Simulation summary

Formula & Space group & System & Functional & Remark & Result & lab value \\
\hline
Ag & Fm-3m & - & MS2 & doubtful & electronic DOS in a window of about ±0.2 eV centered on the Fermi energy 0.262 states/eV per atom & - \\
Hf2TaC3 & P-3m1, No. 164 & using the TaNb2C3 cell parameters & MS2 & - & electronic DOS in a window of about ±0.2 eV centered on the Fermi energy 0.210 states/eV per atom & - \\
face-centered cubic Li & - & - & DFT-PBEsol & - & electronic DOS in a window of about ±0.2 eV centered on the Fermi energy 0.496 states/eV per atom; ⟨vF⟩ 7.958 10⁵ m/s; G_VRH 5.67 GPa; Young's modulus (Voigt–Reuss–Hill average) 14.96 GPa; elastic constant C11 16.18 GPa; elastic constant C12 12.46 GPa & Li (bcc, Im-3m): shear modulus 4.24 GPa (298 K), Young's modulus 11.7 GPa \\
cubic Laves phase Ni2Hf & - & - & TPSS & - & electronic DOS in a window of about ±0.2 eV centered on the Fermi energy 0.632 states/eV per atom & - \\
Al4Ag & I4/mmm, No. 139 & using the CuAl4 cell parameters & DFT-PBEsol & - & electronic DOS in a window of about ±0.2 eV centered on the Fermi energy 0.308 states/eV per atom; ħω_p (directional average) 8.854 eV; in-plane Drude plasma frequency 9.597 eV; bulk resistivity × MFP, directional mean 7.607 10⁻¹⁶ Ω m²; ρλ figure of merit for basal-plane transport 6.700 10⁻¹⁶ Ω m² & - \\
A15 Nb3Ga & Pm-3n & - & DFT-PBE & - & electronic DOS in a window of about ±0.2 eV centered on the Fermi energy 1.506 states/eV per atom & - \\
InTe & Fm-3m & at 6 GPa & DFT-PBEsol & - & electronic DOS in a window of about ±0.2 eV centered on the Fermi energy 0.409 states/eV per atom; ⟨vF⟩ 11.20 10⁵ m/s & - \\
SnAuPd & I4/mmm, No. 139 & - & DFT-PBE & - & electronic DOS in a window of about ±0.2 eV centered on the Fermi energy 0.465 states/eV per atom; G_VRH 23.63 GPa; Young's modulus (Voigt–Reuss–Hill average) 65.92 GPa; elastic constant C11 124.6 GPa; elastic constant C12 84.46 GPa; elastic constant C13 89.14 GPa & - \\
TiCoIr2 & P4mm & - & DFT-r2SCAN & - & electronic DOS in a window of about ±0.2 eV centered on the Fermi energy 0.885 states/eV per atom; ⟨vF⟩ 2.783 10⁵ m/s; ħω_p (directional average) 4.333 eV; in-plane Drude plasma frequency 4.785 eV; ωp ∥ c 3.246 eV; bulk resistivity × MFP, directional mean 9.812 10⁻¹⁶ Ω m² & - \\
AlB2-type HfB2 & P6/mmm & -2.4% uniaxial strain along [0001], other dimensions held & DFT-r2SCAN & - & electronic DOS in a window of about ±0.2 eV centered on the Fermi energy 0.100 states/eV per atom; ħω_p (directional average) 4.823 eV; in-plane Drude plasma frequency 4.939 eV; ωp ∥ c 4.583 eV; bulk resistivity × MFP, directional mean 21.98 10⁻¹⁶ Ω m²; ρλ figure of merit for basal-plane transport 20.79 10⁻¹⁶ Ω m² & - \\
TaS2 & - & 2D slab, parallel-stacked bilayer with S in the hollow position & PBE+D3(BJ) & - & electronic DOS in a window of about ±0.2 eV centered on the Fermi energy 0.734 states/eV per atom; bilayer binding energy 0.521 J/m^2 & - \\
NiSb2 & Pnnm & - & DFT-r2SCAN & - & electronic DOS in a window of about ±0.2 eV centered on the Fermi energy 0.386 states/eV per atom & - \\
L12 Al3Sc & - & external pressure of 20 GPa & LAK & - & electronic DOS in a window of about ±0.2 eV centered on the Fermi energy 0.241 states/eV per atom; ⟨vF⟩ 9.379 10⁵ m/s & - \\
SrSi2 & P-3m1, No. 164 & - & DFT-r2SCAN & - & electronic DOS in a window of about ±0.2 eV centered on the Fermi energy 0.173 states/eV per atom; ⟨vF⟩ 6.442 10⁵ m/s; G_VRH 38.80 GPa; Young's modulus (Voigt–Reuss–Hill average) 95.75 GPa; elastic constant C11 136.0 GPa; elastic constant C12 46.33 GPa & - \\
IrO2 & P42/mnm & +2.4% biaxial strain in the (001) plane & DFT (LDA) & - & electronic DOS in a window of about ±0.2 eV centered on the Fermi energy 0.505 states/eV per atom & - \\
ZrSeTe & - & 2D slab & DFT (LDA) & - & electronic DOS in a window of about ±0.2 eV centered on the Fermi energy 0.274 states/eV per atom & - \\
fcc Ti & - & - & PW91 & - & electronic DOS in a window of about ±0.2 eV centered on the Fermi energy 1.638 states/eV per atom; ⟨vF⟩ 3.594 10⁵ m/s & - \\
PdAuInSb & P3m1 & - & WC & - & electronic DOS in a window of about ±0.2 eV centered on the Fermi energy 0.355 states/eV per atom; ⟨vF⟩ 8.441 10⁵ m/s & - \\
rutile RhO2 & - & biaxial ε∥ = -1.5%, (110) plane & PBEsol+SOC & - & electronic DOS in a window of about ±0.2 eV centered on the Fermi energy 0.576 states/eV per atom & - \\
Ni2LaP2 & I4/mmm, No. 139 & - & DFT-r2SCAN & - & electronic DOS in a window of about ±0.2 eV centered on the Fermi energy 0.391 states/eV per atom; ħω_p (directional average) 4.040 eV; in-plane Drude plasma frequency 3.875 eV; ωp ∥ c 4.353 eV; bulk resistivity × MFP, directional mean 15.59 10⁻¹⁶ Ω m²; ρλ figure of merit for basal-plane transport 17.23 10⁻¹⁶ Ω m² & - \\
Ge-I & - & external pressure of 2 GPa & DFT (LDA) & - & electronic DOS in a window of about ±0.2 eV centered on the Fermi energy 0.016 states/eV per atom & - \\
ε-ZrH2 & - & - & DFT-r2SCAN & - & electronic DOS in a window of about ±0.2 eV centered on the Fermi energy 0.195 states/eV per atom; ⟨vF⟩ 4.825 10⁵ m/s; Young's modulus (Voigt–Reuss–Hill average) 73.46 GPa; elastic constant C11 231.3 GPa; elastic constant C12 97.49 GPa; elastic constant C13 109.8 GPa & - \\
TaKS3 & Pm-3m, No. 221 & - & r2SCAN+rVV10 & - & electronic DOS in a window of about ±0.2 eV centered on the Fermi energy 0.302 states/eV per atom; G_VRH 49.45 GPa; Young's modulus (Voigt–Reuss–Hill average) 125.8 GPa; elastic constant C11 187.3 GPa; elastic constant C12 44.34 GPa; elastic constant C44 38.50 GPa & - \\
YMgGe & P63/mmc & on the lattice of YAuGe & r2SCAN+D3(BJ)-ATM+SOC & - & electronic DOS in a window of about ±0.2 eV centered on the Fermi energy 0.479 states/eV per atom & - \\